DFT results

According to DFT (r2SCAN), Hf3GeO8 [P-43m] has a Froehlich coupling parameter of the electron polaron of 2.97, a binding energy of the electron polaron of 223 meV, a polaronic electron mass of 3.0 m_0, a hole Fröhlich parameter αh of 5.21, a polaron binding energy for holes of 407 meV and an average longitudinal optical (LO) phonon energy of 72 meV.
At the DFT (r2SCAN) level, MgCN2 [R-3m] shows an E above hull of 0.0 meV per atom, a crystal binding energy relative to isolated atoms of 5.48 eV/atom and a density ρ of 2.46 g cm⁻³.